Calculated properties

## V3Co2Rh3 [Immm]
r2SCAN results
G: 89.0 GPa
Young's modulus (Y): 232 GPa
Poisson's ratio: 0.30
ρ_calc: 9.38 g/cc
bulk modulus of elasticity: 196 GPa
universal anisotropy: 1.3

## Rb3NiO2 [P4_2/mnm, tetragonal]
r2SCAN+rVV10 results
G: 12.7 GPa
Young's modulus (Y): 33.7 GPa
Poisson's ratio: 0.33
ρ_calc: 4.11 g/cc
bulk modulus of elasticity: 30.5 GPa
universal anisotropy: 1.5

## Mg2Pt9Bi [P4/mmm, tetragonal]
r2SCAN results
G: 66.6 GPa
Young's modulus (Y): 180 GPa
Poisson's ratio: 0.35
ρ_calc: 17.5 g/cc
bulk modulus of elasticity: 199 GPa
universal anisotropy: 0.21

## Y2ScTe3 [Immm, orthorhombic]
r2SCAN+rVV10 results
G: 28.9 GPa
Young's modulus (Y): 75.9 GPa
Poisson's ratio: 0.32
ρ_calc: 6.05 g/cc
bulk modulus of elasticity: 68.4 GPa
universal anisotropy: 4.8

## MgRh3Be [Pm-3m, cubic]
r2SCAN+rVV10 results
G: 71 GPa
Young's modulus (Y): 184 GPa

## SrCa2Ag3 [P4/mmm, tetragonal]
r2SCAN results
G: 15.8 GPa
Young's modulus (Y): 41.6 GPa
Poisson's ratio: 0.31
ρ_calc: 5.13 g/cc
bulk modulus of elasticity: 36.9 GPa
universal anisotropy: 0.04

## CdCON2H4Cl2 [P-1, triclinic]
r2SCAN+rVV10 results
G: 8.2 GPa
Young's modulus (Y): 21.6 GPa
Poisson's ratio: 0.32
ρ_calc: 2.88 g/cc
bulk modulus of elasticity: 15.8 GPa
universal anisotropy: 3.6

## Be19B2C9 [P6_3mc, hexagonal]
PBEsol results
G: 227 GPa
Young's modulus (Y): 497 GPa

## ErSF [P4/nmm, tetragonal]
r2SCAN results
G: 65.9 GPa
Young's modulus (Y): 167 GPa
Poisson's ratio: 0.27
ρ_calc: 7.74 g/cc
bulk modulus of elasticity: 122 GPa
universal anisotropy: 0.13
measured: density 7.63 g/cm³ (tetragonal PbFCl type, X-ray density)

## ordered MgSe0.75S0.25 [Pmn2_1, orthorhombic]
r2SCAN+rVV10 results
G: 17.5 GPa
Young's modulus (Y): 47.4 GPa
Poisson's ratio: 0.35
ρ_calc: 3.03 g/cc
bulk modulus of elasticity: 53.1 GPa
universal anisotropy: 0.06

## Nb2InB [P63/mmc]
r2SCAN results
G: 92 GPa
Young's modulus (Y): 231 GPa

## Sc2Co4GaGe3 [P-4m2, tetragonal]
r2SCAN results
G: 35.9 GPa
Young's modulus (Y): 99.2 GPa
Poisson's ratio: 0.38
ρ_calc: 7.00 g/cc
bulk modulus of elasticity: 138 GPa
universal anisotropy: 1.4

## Y2CoGa8 [P4/mmm, tetragonal]
r2SCAN results
G: 51.8 GPa
Young's modulus (Y): 129 GPa
Poisson's ratio: 0.25
ρ_calc: 6.77 g/cc
bulk modulus of elasticity: 85.9 GPa
universal anisotropy: 0.07

## ordered Hf0.5Zr0.5CuGe2 [P4mm, tetragonal]
r2SCAN results
G: 78.5 GPa
Young's modulus (Y): 196 GPa
Poisson's ratio: 0.25
ρ_calc: 8.74 g/cc
bulk modulus of elasticity: 128 GPa
universal anisotropy: 0.31

## La2Ag3Au2 [C2/m, monoclinic]
r2SCAN results
G: 23.1 GPa
Young's modulus (Y): 63.2 GPa
Poisson's ratio: 0.36
ρ_calc: 10.1 g/cc
bulk modulus of elasticity: 77.7 GPa
universal anisotropy: 0.72

## Ni11V8O32 [P-1]
r2SCAN+U results
G: 61 GPa
Young's modulus (Y): 158 GPa

## Tl2Ge2S5 [C2/c, monoclinic]
r2SCAN results
G: 7 GPa
Young's modulus (Y): 19 GPa

## CdSnAs2 [P-4m2, tetragonal]
r2SCAN+rVV10 results
G: 25.0 GPa
Young's modulus (Y): 65.5 GPa
Poisson's ratio: 0.31
ρ_calc: 5.66 g/cc
bulk modulus of elasticity: 57.9 GPa
universal anisotropy: 0.73
measured: CdSnAs2 (I-42d): Young's modulus 75.3 GPa; CdSnAs2 (chalcopyrite, I-42d): density 5.72 g/cm³

## Lu3Ga5O12 garnet
r2SCAN results
G: 92.2 GPa
Young's modulus (Y): 237 GPa
Poisson's ratio: 0.28
ρ_calc: 7.85 g/cc
bulk modulus of elasticity: 182 GPa
universal anisotropy: 0.03

## NbCrGaC [P-3m1]
r2SCAN results
G: 100 GPa
Young's modulus (Y): 248 GPa
Poisson's ratio: 0.24
ρ_calc: 7.02 g/cc
bulk modulus of elasticity: 156 GPa
universal anisotropy: 0.13

## Cu3Si [Pmmm, orthorhombic]
r2SCAN results
G: 39.9 GPa
Young's modulus (Y): 110 GPa
Poisson's ratio: 0.38
ρ_calc: 7.72 g/cc
bulk modulus of elasticity: 157 GPa
universal anisotropy: 2.4

## Cr2Ni9Ge [P4/mmm, tetragonal]
r2SCAN results
G: 94.8 GPa
Young's modulus (Y): 245 GPa
Poisson's ratio: 0.29
ρ_calc: 8.88 g/cc
bulk modulus of elasticity: 199 GPa
universal anisotropy: 1.2

## Mn4FeCo3 [Immm, orthorhombic]
r2SCAN results
G: 94 GPa
Young's modulus (Y): 232 GPa

## TiPdPt6 [P4/mmm, tetragonal]
r2SCAN results
G: 93.1 GPa
Young's modulus (Y): 249 GPa
Poisson's ratio: 0.34
ρ_calc: 18.2 g/cc
bulk modulus of elasticity: 254 GPa
universal anisotropy: 0.28